DFT results

formula, space group, case, method, remark, result
CaAgScS3, "P21/m, #11", "S monovacancy, 2e site, x = 0.69, y = 0.25, z = 0.96, in the growth limit that most favours the defect", r2SCAN with HSE06 band edges, "further charges may be stable; From another starting structure this defect rearranged the whole cell, so a lower form exists, its energies are upper limits, and its levels may be wrong", formation energy with Fermi level at valence band top (charge +2) 0.58 eV; formation energy with Fermi level at valence band top (charge +1) 0.90 eV; formation energy with Fermi level at valence band top (charge 0) 1.04 eV
RhPd4Pt5, "P4/mmm, #123", -, r2SCAN, -, bulk modulus 226 GPa
Ta4Ga2C, "Pbam, #55", -, r2SCAN, "metallic, and in good metals electrons carry most of the heat", electronic thermal conductivity by Wiedemann Franz at 300 K 16 W/(m K); bulk over shear modulus 1.68; longitudinal sound speed 5.22 km/s; transverse sound speed 3.00 km/s; mean sound speed 3.34 km/s; Debye temperature 397 K; minimum lattice thermal conductivity 1.0 W/(m K)
Sr2SeS, "R-3m, #166", -, r2SCAN+rVV10, -, rms displacement along one axis at 0 K (Sr) 0.042 Å; rms displacement along one axis at 0 K (Se) 0.043 Å; rms displacement along one axis at 0 K (S) 0.054 Å
Fe5Pt4, "I4/mmm, #139", -, r2SCAN with spin–orbit coupling, -, spin magnetisation 1.58 T
MnNi2Au, P4/mmm, -, r2SCAN, -, unscreened plasma energy of free electrons 5.90 eV; plasmonic quality −ε1/ε2 at 633 nm 0.06; sunlight absorbed by an opaque piece 37 %; daylight through a 10 nm film 17 %; width of hyperbolic range 0.00 eV; mean interband ε2 from 800 to 2500 nm 23
C8H16Mn3N6O16, P-1, -, r2SCAN+U+rVV10 shifted to the HSE06 gap, -, refractive index at 589 nm (at 22° from b) 1.47; refractive index at 589 nm (at 29° from c) 1.76; refractive index at 589 nm (at 34° from a) 1.77
ScZrSnC, "P-3m1, #164", -, r2SCAN, -, formation energy -0.83 eV/atom
TiIrCo2, "P4/mmm, #123", "Hf atom occupying a Ti lattice site, 1 out of 8", r2SCAN, doubtful, substitution energy 0.25 eV
ScRhO3, "Cmcm, #63", -, r2SCAN, -, field gradient Vzz (Sc) -3.09 ×10²¹ V/m²; field gradient's asymmetry (Sc) 0.79; quadrupole coupling size (Sc) 16.4 MHz; highest NQR line (Sc) 3.28 MHz; field gradient Vzz (Rh) -8.62 ×10²¹ V/m²; field gradient's asymmetry (Rh) 0.75
DyCuSn, P63mc, holes, r2SCAN with spin–orbit coupling, "The undoped crystal's own electrons and holes change the coefficient by 10 μV/K or more up to 10²⁰ per cm³ at 300 K, up to 10²⁰ at 600 K and up to 10²¹ at 900 K, and the second set's often at heavier doping and lower temperature too. Those values, of which some even have their sign reversed, hang on the overlap, and on giving electrons and holes the same relaxation time. r2SCAN can close a real gap. In the DFT code and without spin-orbit coupling, HSE06 gives these bands no gap", Seebeck coefficient at 300 K (doping 1e+18 per cm³) -13 μV/K; Seebeck coefficient at 300 K (doping 1e+19 per cm³) -13 μV/K; Seebeck coefficient at 300 K (doping 1e+20 per cm³) -13 μV/K; Seebeck coefficient at 300 K (doping 1e+21 per cm³) 2 μV/K
ZB gallium monoarsenide, -, interstitial Al, a hydrogen-like model (on r2SCAN's band mass), a hydrogen-like estimate, "defect's donor level by DD-RSH-CAM, below the conduction-band bottom 0.01 eV"